Simulation summary

- AlGeSe (space group R-3m): r2SCAN computed energy band gap 1.19 eV
- W$_{3}$Al$_{2}$Si$_{4}$ (space group C2): r2SCAN average vacancy-set energy 2.31 eV
- Cs$_{3}$RbAu$_{6}$S$_{5}$ (space group P31m): r2SCAN + spin-orbit coupling valence-band spin splitting Δ$_{v}$ 0.00 meV, k-linear spin-splitting coefficient of the valence band 0.07 eV Å, conduction band spin-splitting energy 1 meV
- Ra$_{6}$Se$_{5}$S (space group C2/m): r2SCAN+rVV10 shortest Ra–S bond length 3.33 Å, shortest Ra–Se bond length 3.38 Å
- Ta$_{3}$MnFe$_{2}$ (space group Cmmm): r2SCAN mean atoms-in-molecules (AIM) basin volume for Ta 14.6 Å^3, mean atoms-in-molecules (AIM) basin volume for Mn 13.9 Å^3, mean atoms-in-molecules (AIM) basin volume for Fe 13.9 Å^3
- Ta$_{4}$AlC$_{3}$ MAX phase: HSE06 computed energy band gap 0.00 eV; vs lab value: band gap = 0 eV (β, metallic, no gap)
- KLu$_{2}$FeS$_{6}$ (space group R$\bar{3}$): HSE06 computed energy band gap 0.00 eV
- C$_{22}$H$_{14}$N$_{2}$ (space group P$\bar{1}$): r2SCAN+rVV10 average Bader charge of C 0.05 e, average Bader charge of N -1.29 e
- AuIn$_{2}$Ag$_{2}$Sb (space group R$\bar{3}$m): r2SCAN density of states N(E) averaged over approximately E$_{F}$ ± 0.2 eV 0.353 states/eV per atom, unscreened plasma energy averaged over polarisation directions 6.054 eV, Drude plasma frequency for light polarized in the basal plane 6.050 eV, intraband plasma energy for polarisation parallel to the c axis 6.063 eV, ⟨ρλ⟩ (orientational average) 13.69 10⁻¹⁶ Ω m², product of resistivity and electron mean free path in the ab plane 13.53 10⁻¹⁶ Ω m²
- AgMgGaTe$_{3}$ (space group Cm): r2SCAN+rVV10 shifted to the HSE06 gap long-wavelength index of refraction 2.76, electronic contribution to the dielectric constant 7.59, index of refraction n for 589 nm light 3.05, birefringence Δn at long wavelengths 0.040, Δn(589 nm) 0.474, photon energy hν at the 1 per micron onset of direct absorption 1.21 eV
- amorphous (SiO$_{2}$)$_{0.738}$(Al$_{2}$O$_{3}$)$_{0.19}$(SrO)$_{0.071}$: r2SCAN+rVV10 (remark: a learned potential made the glass) material density 2.564 g/cc, E-modulus 70.360 GPa, average cation coordination 4.238, average bond distance 1.773 Å, formation energy E$_{f}$ -3.043 eV atom⁻¹
- Ba$_{3}$Sb$_{2}$O (space group Pbam): r2SCAN formation energy from the elements -1.76 eV atom⁻¹
- cubic double perovskite strontium aluminum tantalate, +1% (110) biaxial strain: r2SCAN mean atomic volume 12.0 Å³/atom
- MnBe$_{4}$Al (space group P$\bar{6}$m2): the RPA on the volume (on r2SCAN's orbitals) RPA atomic volume 9.34 Å³/atom
- C$_{12}$H$_{8}$CdN$_{4}$O$_{2}$ (space group P2$_{1}$/c): HSE06 computed energy band gap 2.97 eV
- Cs$_{3}$KS$_{4}$ (space group Immm): r2SCAN + spin-orbit coupling valence-band spin splitting Δ$_{v}$ 0.00 meV, k-linear spin-splitting coefficient of the valence band 0.00 eV Å, conduction band spin-splitting energy 0.00 meV, conduction-band spin-splitting coefficient α 0.00 eV Å